lanthanum iridium oxide La6IrO12 [R-3] | GGA-PBEsol (remark: other calculations of this phase find no net moment) | total spin moment: 3.00 μB per formula unit
intermetallic SrScAu [P4/nmm] | r²SCAN | total spin moment: 0.60 μB per formula unit
OF2 [Imm2] | rev-vdW-DF2 | total spin moment: 0.00 μB per formula unit
lithium iron nitride Li3FeN2 [Ibam] | r²SCAN | total spin moment: 0.00 μB per formula unit
C8H12Br4CuN6 [P21/c] | r2SCAN+rVV10 | total spin moment: 0.00 μB per formula unit
intermetallic MgHfZn2 [P3] | r²SCAN (remark: the magnetic order is undecided) | total spin moment: 0.00 μB per formula unit
CdGeP2S6 [P3] | r2SCAN+D4 | total spin moment: 0.00 μB per formula unit
hafnium zirconium titanium nitride Hf3Zr2Ti2N8 [C2/m] | r²SCAN | total spin moment: 0.00 μB per formula unit
BaAg2Ge2 [I4/mmm] | GGA-PBE | total spin moment: 0.00 μB per formula unit
1T-VTe2 [P-3m1] | r2SCAN+D3(BJ) (remark: other calculations of this phase find no net moment) | total spin moment: 1.27 μB per formula unit
intermetallic Fe2Ni3Cu [P4/mmm] | r2SCAN+rVV10 (remark: another spin order may be lower) | total spin moment: 7.50 μB per formula unit
SiTe [P213] | r2SCAN+rVV10 | total spin moment: 0.00 μB per formula unit
CeZrN2Se [P3m1] | r²SCAN | total spin moment: 0.00 μB per formula unit
diaspore (AlO(OH)) [Pnma] | r2SCAN+rVV10 | total spin moment: 0.00 μB per formula unit
NiVFeO4 [Cc] | r²SCAN | total spin moment: 0.00 μB per formula unit
β-GaO(OH) | r2SCAN+rVV10 | total spin moment: 0.00 μB per formula unit
Ni2Ge3O6(CO3)2 [C2/m] | HSE | total spin moment: 0.00 μB per formula unit
Cu4ZrSe4 [P-43m] | HSE | total spin moment: 0.00 μB per formula unit
intermetallic Lu2Ni2In [Cmmm] | r²SCAN | total spin moment: 0.00 μB per formula unit
vanadium cobalt germanide VCo2Ge [I4/mmm] | r²SCAN (remark: another spin order may be lower) | total spin moment: 3.0 μB per formula unit
intermetallic LaPt2 [I41/amd] | r²SCAN | total spin moment: 0.00 μB per formula unit
yttrium hafnium oxide Y2HfO5 [C2/m] | HSE | total spin moment: 0.00 μB per formula unit
thallium tantalum oxide TlTaO3 [Fd-3m] | r²SCAN | total spin moment: 0.00 μB per formula unit
calcium manganese oxide Ca4Mn3O8 [F222] | r2SCAN+U (remark: the magnetic order is undecided) | total spin moment: 3.0 μB per formula unit